| Formula | Symmetry | Theory | Remark | Result |
|---|---|---|---|---|
| stannite-type Cu2CdGeTe4 | - | r2SCAN + spin-orbit coupling | The undoped crystal's own electrons and holes change the coefficient by 10 μV/K or more up to 10¹⁹ per cm³ at 300 K, up to 10²⁰ at 600 K and up to 10²⁰ at 900 K, and the second set's often at heavier doping and lower temperature too. Those values, of which some even have their sign reversed, hang on the gap, and on giving electrons and holes the same relaxation time. r2SCAN usually makes a gap too narrow. HSE06 gives these bands a gap of 0.48 eV | undoped Seebeck coefficient (300 K) -48 μV/K; undoped Seebeck coefficient (600 K) -42 μV/K; undoped Seebeck coefficient (900 K) -27 μV/K |
| monoclinic SrCuInS3 | #11 | r2SCAN + spin-orbit coupling | The undoped crystal's own electrons and holes change the coefficient by 10 μV/K or more up to 10¹⁸ per cm³ at 900 K, and the second set's often at heavier doping and lower temperature too. Those values hang on the gap, and on giving electrons and holes the same relaxation time. r2SCAN usually makes a gap too narrow. HSE06 gives these bands a gap of 1.67 eV | undoped Seebeck coefficient (600 K) -425 μV/K; undoped Seebeck coefficient (900 K) -230 μV/K |